Simulation summary

* Zr3Ru2Pb2 (I4/mmm): r2SCAN (remark: the magnetic order is undecided) magnetic moment per formula unit 0.92 μB
* Y4MnS7 (Cm): r2SCAN magnetic moment 0.00 μB per formula unit
* MgCd3Te4 (I-42m): r2SCAN+rVV10 total magnetic moment 0.00 μB/formula unit
* Cu3Zr5Te12 (P2/m): r2SCAN magnetic moment 0.00 μB per formula unit
* NaAlO2 (I-42d): r2SCAN total magnetic moment 0.00 μB per formula unit
* Fe2Pt3Ni (P4/mmm): HISS (remark: doubtful: the run may have ended in a false, metastable or unconverged electronic or spin state) net magnetic moment 8.39 μB/formula unit
* BaAlGe (P-6m2): r2SCAN net magnetic moment 0.00 μB per formula unit
* MgWSiN4 (R-3): r2SCAN magnetic moment 0.00 μB per formula unit
* YbO(OH) (Pnma): r2SCAN net magnetic moment 1.0 μB/formula unit
* Cr2CoB2 (Immm): r2SCAN net moment per formula unit 0.00 μB
* Co4RhNi (P-6m2): HSEsol (remark: another spin order may be lower) net moment per formula unit 9.35 μB
* MnFePt2 (Pmmm): PW91 total magnetic moment per formula unit 0.00 μB
* SrTa2H6 (Cc): r2SCAN total magnetic moment per formula unit 0.00 μB
* mu-Ta6Fe7: PBEsol (remark: other calculations of this phase find no net moment) total magnetic moment 7.98 μB per formula unit
* CaNi2O4 (Pnma): r2SCAN total spin moment 2.00 μB/formula unit
* 2H-PbI2: optB86b-vdW total spin moment 0.00 μB/formula unit
* PdBi2 (P-3m1): r2SCAN magnetic moment 0.00 μB/formula unit
* CsMgAlF6 (Imma): r2SCAN total magnetic moment per formula unit 0.00 μB
* beta-BeO: r2SCAN+rVV10 magnetic moment 0.00 μB/formula unit
* Ir2CoAl3 (P4/mmm): LDA (VWN) magnetic moment 0.00 μB per formula unit
* Mn2ZnAl (P4/mmm): PBEsol (remark: other calculations of this phase find no net moment) magnetic moment 5.02 μB/formula unit
* BaRuO3 (Imma): PBEsol (remark: doubtful; another spin order may be lower) net magnetic moment 1.58 μB/formula unit
* CsCr2F6 (Pnma): r2SCAN+U (remark: the magnetic order is undecided) net moment 7.00 μB/formula unit
* CoCu3Al3 (R3m): HSE06 (remark: another spin order may be lower) magnetic moment 1.71 μB/formula unit